First-principles data

When tetragonal Mg$_{2}$BaF$_{6}$ [#123] is calculated with r²SCAN, the computed band gap is 8.1 eV.

When monoclinic Cd$_{2}$Li$_{2}$K$_{2}$Se$_{3}$S [#5] is calculated with HSE06, the computed band gap is 2.5 eV.

We ran r²SCAN on orthorhombic Y$_{2}$CN$_{3}$Cl [#65] and found that its computed band gap is 2.3 eV.

When tetragonal Y$_{2}$SiSe [#123] is calculated with MS2, the computed band gap is 0.0 eV.